Calculated properties

Compound  Symmetry  Case  Method  Lowest optical phonon at the zone centre (negative if imaginary) [cm⁻¹]
Ti2Pt2S3Se5  Pm  +1.5% uniaxial strain along [001]  rVV10  -78.02